Computed values

PBE+D3(BJ) gives HgCdSe2 in P63mc a unit-cell volume (8 atoms) of 232.0 Å³.

GGA-PBEsol predicts that Cu3Li3P2S8 in P1 has a unit cell volume (Z = 1) of 286.2 Å³ and a volume per atom of 17.89 Å³.